Simulation summary

| Compound | Symmetry | Case | Theory | ε_∞ (AMSET input) |
|---|---|---|---|---|
| KInSb3P | P21/m | - | perturbation theory (r²SCAN) | 10.3 |
| orthorhombic silicon diarsenide | - | temperature: 300, bands: hse06, carriers: holes, doping: 19 | perturbation theory (r²SCAN) | 8.9 |
| rhombohedral CdAlAsSe | R3m | - | perturbation theory (r²SCAN) | 7.4 |
| triclinic KSb2Se4 | P-1 | - | perturbation theory (r²SCAN) | 9.7 |
| tetragonal ordered Ga0.5Al0.5Sb | I-42d | temperature: 900, bands: hse06, carriers: electrons, doping: 19 | perturbation theory (r²SCAN) | 12.3 |
| skutterudite Sn3Ir2S3 | R-3 | - | perturbation theory (r²SCAN) | 12.9 |
| tetragonal silver aluminum ditelluride (AgAlTe2) | I-42d | temperature: 600, bands: hse06, carriers: holes, doping: 19 | perturbation theory (r²SCAN) | 7.6 |